With r2SCAN, we obtain for Ni7Nb2(26-1) [No. 12] (non-spin-polarized) a work function of 4.29 eV.

Calculations on Bi2Rh2Y(010) [No. 59] (4.7 Å thick layer) with rev-vdW-DF2 yield a work function of 3.73 eV.

Calculations on cubic perovskite Rh3ScB(111) (ScRh3-terminated, with B beneath) with r2SCAN yield a work function of 4.58 eV.

With LDA, we obtain for the (110) surface of In2BiTe [Cmcm] (9.1 Å film) (remark: doubtful) a work function of 4.63 eV.